[DFT (PBEsol)] CrMn3Ni2 (space group Amm2), +2.4% biaxial strain in the (001) plane (remark: doubtful: two programs disagree under PBEsol): strain energy Es = 16.55 meV per atom
[PET-MAD-S 1.6 (machine-learned potential)] tetragonal Fr2NaGaCl5F (space group I4mm, tetragonal), strained +3.6% in shear between [110] and [001]: strain energy Es = 1.606 meV per atom, shear stress = 0.584 GPa
[DFT (PBEsol)] monoclinic K4Ag3AuZr2S8 (space group C2, monoclinic), ε = +1.6% along [001], all other strain components zero: strain energy Es = 0.632 meV per atom, tension-positive uniaxial stress = 0.562 GPa
[LAK] tetragonal ordered Sn0.125Ge0.25Si0.625 (space group P-42m, tetragonal), -1% uniaxial deformation along [001]: strain energy Es = 0.851 meV per atom, tension-positive uniaxial stress = -1.152 GPa
[DFT (LDA)] trigonal ordered In0.25Al0.75N (space group P3m1, trigonal), under biaxial strain of +1.6% in the (0001) plane: strain energy Es = 6.698 meV per atom, mean in-plane stress σ∥ (positive = tensile) = 5.839 GPa
[DFT (r2SCAN)] ZnS (space group P3m1), -1% biaxial strain in the (10-10) plane: strain energy Es = 1.887 meV per atom, mean in-plane stress σ∥ (positive = tensile) = -1.449 GPa
[DFT (PBEsol)] rhombohedral MgBiO3 (space group R-3, rhombohedral), under biaxial strain of +2% in the (10-10) plane: strain energy Es = 7.473 meV per atom, mean in-plane stress σ∥ (positive = tensile) = 4.352 GPa
[PBEsol+D3] orthorhombic Cu2SiS3 (space group Imm2, orthorhombic), under biaxial strain of -2.25% in the (010) plane, other dimensions fixed: strain energy Es = 12.73 meV per atom, mean in-plane stress σ∥ (positive = tensile) = -5.634 GPa
[DFT (PBEsol)] BaSr5Si2O10 (space group Fmm2), -3.6% biaxial strain in the (001) plane: strain energy Es = 20.55 meV per atom, mean in-plane stress σ∥ (positive = tensile) = -6.518 GPa
[Stillinger-Weber (force field)] hexagonal cadmium selenide, under biaxial strain of -0.8% in the (11-20) plane: strain energy Es = 1.204 meV per atom, mean in-plane stress σ∥ (positive = tensile) = -0.878 GPa
[DFT (r2SCAN)] Y2CN2O2 (space group P63/mmc), +1.5% uniaxial strain along [0001]: strain energy Es = 1.874 meV per atom, tension-positive uniaxial stress = 2.881 GPa
[DFT (r2SCAN)] rhombohedral Ba2LaTaO6 (space group R-3, rhombohedral), under biaxial strain of +2.4% in the (10-10) plane, other dimensions fixed: strain energy Es = 15.17 meV per atom, mean in-plane stress σ∥ (positive = tensile) = 6.108 GPa
[DFT (r2SCAN)] α-lithia, +0.5% uniaxial deformation along [001]: strain energy Es = 0.016 meV per atom, tension-positive uniaxial stress = 0.866 GPa
[r2SCAN+D3(BJ)] trigonal Mo2W2S7Te (space group P3m1, trigonal), ε = +1.6% along [11-20], all other strain components zero: strain energy Es = 3.153 meV per atom, tension-positive uniaxial stress = 3.488 GPa
[DFT (PBEsol)] monoclinic K2ZrTiO6 (space group Cm, monoclinic), +1.6% uniaxial deformation along [100]: strain energy Es = 1.032 meV per atom, tension-positive uniaxial stress = 1.561 GPa
[rigid-ion Morse (force field)] orthorhombic magnesium orthogermanate (space group Imma, orthorhombic), +1% uniaxial deformation along [001]: strain energy Es = 0.403 meV per atom, tension-positive uniaxial stress = 1.226 GPa
[rVV10] β-GaS (space group P63/mmc), +1.2% shear strain between [1-100] and [0001]: strain energy Es = 0.108 meV per atom, shear stress = 0.130 GPa
[r2SCAN+rVV10] rhombohedral Zn2SnSiO6 (space group R3, rhombohedral), under biaxial strain of +2.4% in the (11-20) plane: strain energy Es = 12.92 meV per atom, mean in-plane stress σ∥ (positive = tensile) = 8.566 GPa
[PET-OMat-S (machine-learned potential)] orthorhombic Mn5Co6Ge (space group Immm, orthorhombic), -2% uniaxial deformation along [001]: strain energy Es = 3.848 meV per atom, tension-positive uniaxial stress = -5.264 GPa
[DFT (r2SCAN)] cubic Ba2TlSbO6 (space group Fm-3m, cubic), under biaxial strain of -3% in the (001) plane: strain energy Es = 23.97 meV per atom, mean in-plane stress σ∥ (positive = tensile) = -9.090 GPa
[DFT (PBEsol)] rhombohedral cadmium cyanamide (space group R-3m, rhombohedral), +1.5% uniaxial deformation along [11-20]: strain energy Es = 0.714 meV per atom, tension-positive uniaxial stress = 1.163 GPa
[PET-OMat-S (machine-learned potential)] cubic CaPdF6 (space group Fm-3m, cubic), under biaxial strain of +3% in the (111) plane: strain energy Es = 4.448 meV per atom, mean in-plane stress σ∥ (positive = tensile) = 1.325 GPa
[PET-OMat-S (machine-learned potential)] monoclinic PdPtB (space group P2/m, monoclinic), under biaxial strain of +0.75% in the (001) plane: strain energy Es = 0.737 meV per atom, mean in-plane stress σ∥ (positive = tensile) = 1.140 GPa
[SevenNet-0 (machine-learned potential)] In3N2P (space group P3m1), +1% uniaxial strain along [11-20]: strain energy Es = 0.470 meV per atom, tension-positive uniaxial stress = 0.798 GPa